[ensemble Monte Carlo (on r2SCAN's valleys corrected by HSE06)] thorium disulfide (ThS2) (P-3m1), bands: hse06, direction: fastest, kelvin: 300, field: 100, length: 50 (remark: with imaginary phonons left out, still rising where the simulation ends): peak electron drift velocity = 0.38 10⁷ cm/s
[ensemble Monte Carlo (on r2SCAN's valleys corrected by HSE06, with an input set by hand)] SrGeO3 (Pm-3m), bands: hse06, direction: fastest, kelvin: 300, field: 300, length: 50, mass: 0.22 (remark: with an input chosen by hand, with imaginary phonons left out): peak electron drift velocity = 2.79 10⁷ cm/s, E-field to attain 90% of max. electron velocity = 300 kV/cm, drift velocity of electrons in an electric field of 300 kV/cm = 2.50 10⁷ cm/s, average energy per electron in an electric field of 300 kV/cm = 0.240 eV, average electron velocity over the first 50 nm at 300 kV/cm = 2.36 10⁷ cm/s, electron mobility parallel to the electric field (Monte Carlo) = 380 cm2/V·s
[ensemble Monte Carlo (on r2SCAN's valleys corrected by HSE06)] MgCa2Te3 (P2/m) (remark: still rising where the simulation ends): peak electron drift velocity = 0.96 10⁷ cm/s